PET-OMat-S (machine-learned potential) run on NiAu2Sn2 [P-6m2, No. 187] finished: lowest optical phonon at the zone centre (negative if imaginary) = 24.36 cm⁻¹
rVV10 run on 1T-niobium diselenide, shear strain of +3.6% between the [11-20] and [0001] directions finished: lowest optical phonon at the zone centre (negative if imaginary) = 139.5 cm⁻¹
r²SCAN run on CaAgAl4Ge2 [R-3m, No. 166] finished: lowest optical phonon at the zone centre (negative if imaginary) = 69.80 cm⁻¹
HSE06 run on MnCuAl2 [P4/mmm, No. 123] finished: lowest optical phonon at the zone centre (negative if imaginary) = 151.5 cm⁻¹
PBEsol run on spinel cadmium aluminate [Fd-3m, No. 227], shear strain of +3% between the [110] and [001] directions finished: lowest optical phonon at the zone centre (negative if imaginary) = 136.2 cm⁻¹, mean electronic relative permittivity = 3.775, long-wavelength refractive index (mean over directions) = 1.943
MACE-MPA-0+D3(BJ) (machine-learned potential) run on AlSeH [P1], on the lattice of GaSeH (remark: doubtful) finished: lowest optical phonon at the zone centre (negative if imaginary) = 50.54 cm⁻¹
EAM (force field) run on Ta4Au [I4/m], +1% biaxial strain in the (110) plane finished: lowest optical phonon at the zone centre (negative if imaginary) = 86.43 cm⁻¹
r²SCAN run on Cu2Ga2STe3 [C2, No. 5] finished: lowest optical phonon at the zone centre (negative if imaginary) = 63.30 cm⁻¹
HSE06 run on K2PbGeBr6 [R3, No. 146] finished: lowest optical phonon at the zone centre (negative if imaginary) = 34.26 cm⁻¹
PBEsol run on Zr8AgAuIn2 [C2/m, No. 12], +2% biaxial strain parallel to (001) finished: lowest optical phonon at the zone centre (negative if imaginary) = 68.59 cm⁻¹
PBEsol run on Sc4AuZn3 [P4/mmm, No. 123] finished: lowest optical phonon at the zone centre (negative if imaginary) = 26.70 cm⁻¹
MEAM (force field) run on Mn2FeNi [Pmm2, No. 25], external pressure of 4 GPa finished: lowest optical phonon at the zone centre (negative if imaginary) = 120.6 cm⁻¹